Simulation summary

DFT (r2SCAN) gives CaCdSi2O6 (No. 15) an electron effective mass of 0.45 m_e.
DFT (PBE) gives NaCl-type potassium hydride (using the RbH cell parameters) an electron effective mass of 0.54 m_e.
revTPSS gives CaZn2As2 (P-3m1) an electron effective mass of 0.19 m_e.
DFT (PBE) predicts that B1 lithium chloride has an electron effective mass of 0.47 m_e.
DFT (r2SCAN) gives CaZn2AsP (No. 156) an electron effective mass of 0.33 m_e.
DFT (r2SCAN) gives Zn3WN4 (No. 215) an electron effective mass of 1.10 m_e.
In experiments on WO3 (P21/c), the electron mass is 0.9 m_e (298 K, approximate value). r²SCAN+D4 predicts that tungstia (No. 129) has an electron effective mass of 0.29 m_e.
WC predicts that NaLi5S3 (No. 44) (remark: doubtful) has an electron effective mass of 0.43 m_e.
rev-vdW-DF2 predicts that alpha-germanium(II) selenide (-4.5% [001] uniaxial strain, lateral dimensions fixed) (remark: doubtful: the gap is so narrow that the bands may be inverted) has an electron effective mass of 0.20 m_e.
MS2 gives MgZnSSe (No. 156) an electron effective mass of 0.20 m_e.
DFT (r2SCAN) gives GaGeS (R-3m) an electron effective mass of 0.17 m_e.
DFT (PBEsol) predicts that MgZn2SSe2 (No. 119) has an electron effective mass of 0.15 m_e.
DFT (LDA) predicts that MgZnO2 (No. 166) has an electron effective mass of 0.29 m_e.
rSCAN predicts that MgLu2O4 (I4/mmm) (remark: doubtful) has an electron effective mass of 0.51 m_e.
DFT (PBEsol) predicts that Rb4BrCl3 (No. 221) has an electron effective mass of 0.40 m_e.
Experiment gives CuGaS2 (I-42d) an electron mass of 0.13 m_e (phase-shift-difference). DFT (r2SCAN) gives copper thiogallate (No. 166) an electron effective mass of 0.31 m_e.
DFT (PBE) gives ScInGaN3 (No. 156) an electron effective mass of 0.17 m_e.
r²SCAN+rVV10 gives Bi3SICl2 (No. 12) an electron effective mass of 0.45 m_e.
vdW-DF-cx gives SnHfSi2O8 (Pm) an electron effective mass of 0.46 m_e.
DFT (PBEsol) predicts that 3R-silver indium oxide (+1% isotropic strain within the (0001) plane) (remark: doubtful: the gap is so narrow that the bands may be inverted) has an electron effective mass of 0.31 m_e.
DFT (r2SCAN) predicts that calcite calcium carbonate (No. 167) has an electron effective mass of 1.90 m_e.
DFT (PBEsol) predicts that rock-salt strontium monosulfide has an electron effective mass of 0.40 m_e.
DFT (r2SCAN) predicts that cristobalite-like germanium(IV) selenide (No. 122) has an electron effective mass of 0.72 m_e.
DFT (LDA) gives HfSnPt2S8 (C2/m) (remark: doubtful) an electron effective mass of 0.36 m_e.